compound  space group  theory  remark  total spin moment [μB per formula unit]
cesium cobalt sulfide CsCoS2  Immm, #71  WC  other calculations of this phase find no net moment  1.07
Ni7Cu2  P-62m  WC  another spin order may be lower  3.52